Simulation summary

r2SCAN+U gives Co(VO)2(PO4)2 (P2_1/c) a cell volume V of 341.7 Å³ and a number of atoms in the cell of 30.
r2SCAN+rVV10 gives C16H13NO2 (P-1) a unit cell volume (Z = 2) of 574.7 Å³.
DFT (PBEsol) predicts that MnRhF6 (R-3) (remark: not the ground state) has a conventional cell volume (hexagonal axes) of 291.7 Å³, a number of atoms in the cell of 24 and a volume per atom of 12.15 Å³.
r2SCAN+rVV10 predicts that Na2CdTe2 (Ibam) has a unit-cell volume of 613.2 Å³ and a number of atoms in the cell of 20.
r2SCANh gives NaSrP (P-62m) a conventional cell volume of 227.5 Å³ and a number of formula units Z of 3.
MACE-MPA-0 (machine-learned potential) predicts that Pb2TiNbO6 (P4/mmm) has a unit cell volume (10 atoms) of 132.9 Å³ and a volume per atom of 13.29 Å³.
DFT (r2SCAN) gives Ti5Sn2P2 (Cmce) a unit-cell volume of 616.0 Å³ and a number of atoms in the cell of 36.
r2SCAN+rVV10 predicts that Sr4Ag2C6Se5 (R32) has a volume of the conventional unit cell (hexagonal axes, Z = 3) of 1055 Å³.
DFT (r2SCAN) gives FeCo3Ge (R-3m) a cell volume V (hexagonal axes, 30 atoms) of 341.4 Å³.
DFT (r2SCAN) gives TiTaWPt (F-43m) a conventional cell volume (Z = 4) of 258.0 Å³ and a volume per atom of 16.12 Å³.
DFT (PBEsol) gives Co2PtCu (Pmmm) a unit cell volume of 47.85 Å³ and a number of formula units Z of 1.
DFT (r2SCAN) gives Ag4Pd4Ge (I4/mmm) a volume of the unit cell of 286.9 Å³ and a number of formula units Z of 2.